Calculated properties

With PET-OMAD-S (machine-learned potential), we obtain for β-Cu₃Ti a volume of the unit cell of 99.34 Å³ and a number of formula units Z of 2.

With r2SCAN, we obtain for LiRhB (P63/mmc) a unit cell volume (Z = 2) of 80.64 Å³ and a volume per atom of 13.44 Å³.

Calculations on AgI (Cmme) with optB88-vdW (remark: doubtful: it relaxed to a cell whose proportions differ from the given one's by over 8%) yield a unit cell volume (8 atoms) of 293.5 Å³.

With PBE0, we obtain for AlLiNa₂F₆ (I4₁/acd) a unit cell volume (160 atoms) of 1926 Å³.